Calculated properties

Within r²SCAN, Ce2Pd4In5 (P21/m) is found to have a cell volume of 467.7 Å³ and a number of formula units Z of 2.
Sc2W4Ge3C3 (C2/c) was studied in r²SCAN, where its unit cell volume (48 atoms) equals 671.0 Å³ and its volume per atom equals 13.98 Å³.
Within HSE06+D3, Cu2HgSiTe4 (I-42m) is found to have a unit cell volume (16 atoms) of 427.4 Å³.
Within r²SCAN, RbVBr3 (P63/mmc) is found to have a volume of the conventional unit cell (10 atoms) of 304.3 Å³.
RhVO4 (Cmcm) was studied in r²SCAN, where its unit cell volume (Z = 4) equals 288.2 Å³ and its volume per atom equals 12.01 Å³.
Within r²SCAN, La2Ag3Cu (Cm) is found to have a volume of the unit cell (12 atoms) of 279.5 Å³ and a volume per atom of 23.29 Å³.
TaFeNi2 (P4/mmm) was studied in SevenNet-l3i5 (machine-learned potential), where its unit cell volume (Z = 1) equals 50.18 Å³ and its volume per atom equals 12.55 Å³.
B2 NiAl (Pm-3m) was studied in GGA-PBEsol, where its unit-cell volume (Z = 1) equals 23.43 Å³.
HfZrPt2Pd4 (P4/mmm) was studied in r²SCAN, where its cell volume V equals 127.8 Å³, its number of formula units Z equals 1 and its volume per atom equals 15.97 Å³.
Within r²SCAN, UAl (Pmma) is found to have a unit cell volume of 73.68 Å³, a number of atoms in the cell of 4 and a volume per atom of 18.42 Å³.
Within PBE+D3(BJ), Re2Se3Te (P-3m1) is found to have a volume of the conventional unit cell of 241.1 Å³ and a number of formula units Z of 2.
Sc3InB4 (Pmmm) was studied in MACE-MPA-0 (machine-learned potential) (remark: doubtful: it relaxed to a cell whose proportions differ from the given one's by over 8%), where its unit-cell volume (8 atoms) equals 105.8 Å³ and its volume per atom equals 13.23 Å³.
RbCaVI2Cl4 (C2) was studied in PET-OMat-S (machine-learned potential), where its cell volume V equals 644.6 Å³, its number of formula units Z equals 2 and its volume per atom equals 35.81 Å³.
Within HSE06+D3, InS (P63/mmc) is found to have a cell volume V of 203.4 Å³, a number of atoms in the cell of 8 and a volume per atom of 25.42 Å³.
MnTiO3 (R3c) was studied in r2SCAN+U, where its unit cell volume (hexagonal axes, 30 atoms) equals 323.4 Å³.
Within MS1, Zr3Pd4P4 (I-42m) is found to have a unit cell volume of 379.0 Å³, a number of atoms in the cell of 22 and a volume per atom of 17.23 Å³.
TiSe (P-6m2) was studied in r²SCAN, where its volume of the unit cell equals 34.20 Å³, its number of formula units Z equals 1 and its volume per atom equals 17.10 Å³.
Within r²SCAN, ZrTaN3 (Cmcm) is found to have a unit cell volume of 223.4 Å³ and a number of formula units Z of 4.
pyrite-type NiS2 (Pa-3) was studied in GGA-PBEsol, where its cell volume V (Z = 4) equals 168.2 Å³ and its volume per atom equals 14.02 Å³.
Within GGA-PBEsol, HfMoTi2N4 (Pmm2) is found to have a cell volume of 79.45 Å³ and a number of formula units Z of 1.
Within r2SCAN+rVV10, C6H8Cu2I2N2 (P-1) is found to have a unit cell volume (Z = 2) of 496.4 Å³.
Within SevenNet-0 (machine-learned potential), AgYScAl (F-43m) is found to have a unit cell volume (Z = 4) of 354.5 Å³.
Within HSE, Cu3Sn2Ge3P6 (I-43m) is found to have a unit-cell volume (56 atoms) of 1057 Å³ and a volume per atom of 18.88 Å³.
CaIrB (C2/m) was studied in r²SCAN, where its conventional cell volume (12 atoms) equals 204.2 Å³.
MnIr2 (C2/m) was studied in HSE (remark: not the ground state; doubtful), where its volume of the unit cell (Z = 4) equals 153.1 Å³.
Ru2Ni (P-3m1) was studied in GGA-PBEsol, where its unit cell volume (3 atoms) equals 37.67 Å³.
Ga2AlPTe3 (Cm) was studied in r2SCAN+SOC, where its cell volume (14 atoms) equals 391.6 Å³.
Al2AsHTe (P3m1) was studied in GGA-PBEsol, where its volume of the conventional unit cell (Z = 1) equals 119.2 Å³.
rock-salt BaO (Fm-3m) was studied in rev-vdW-DF2, where its cell volume (Z = 4) equals 176.1 Å³.
Ba2Ag2SeTeF2 (P4mm) was studied in GGA-PBEsol, where its unit cell volume equals 182.9 Å³ and its number of formula units Z equals 1.
Within GGA-PBEsol, Sn2CGe (R3m) is found to have a unit cell volume (hexagonal axes, Z = 3) of 261.3 Å³ and a volume per atom of 21.78 Å³.
Within PET-OMat-S (machine-learned potential), CoPdB (Ima2) is found to have a cell volume (12 atoms) of 125.0 Å³.